First-principles data

With DFT-r2SCAN, we obtain for BeP2 (I41/amd) a volume of the conventional unit cell of 188.0 Å³, a number of formula units Z of 4 and a volume per atom of 15.67 Å³. With DFT-PBEsol, we obtain for AgTaSe3 (Cmcm) a volume of the conventional unit cell (20 atoms) of 410.9 Å³.